crystal  symmetry  functional  result
Bi<sub>4</sub>S<sub>7</sub>Sn  P-3m1  HSE06 + SOC  intrinsic Seebeck coefficient at 300 K -513 uV/K; intrinsic Seebeck coefficient at 600 K -278 uV/K; intrinsic Seebeck coefficient at 900 K -199 uV/K
AsInSe<sub>3</sub>  C2/m  HSE06 + SOC  Seebeck coefficient along the maximum-conductivity direction at zero doping and T = 600 K -197 uV/K; Seebeck coefficient along the maximum-conductivity direction at zero doping and T = 900 K -163 uV/K; intrinsic S at T = 600 K along the principal axis with the second-largest σ -815 uV/K; intrinsic S at T = 900 K along the principal axis with the second-largest σ -564 uV/K
Al<sub>2</sub>Ba<sub>3</sub>P<sub>4</sub>  C2/c  HSE06 + SOC  Seebeck coefficient along the maximum-conductivity direction at zero doping and T = 900 K 491 uV/K; intrinsic S at T = 900 K along the principal axis with the second-largest σ -621 uV/K; undoped Seebeck coefficient along the third-best conducting direction at 900 K -422 uV/K
IrO<sub>6</sub>Sr<sub>2</sub>Ta  C2/m  r2SCAN + SOC  Seebeck coefficient along the maximum-conductivity direction at zero doping and T = 900 K -912 uV/K; intrinsic S at T = 900 K along the principal axis with the second-largest σ -680 uV/K; undoped Seebeck coefficient along the third-best conducting direction at 900 K -664 uV/K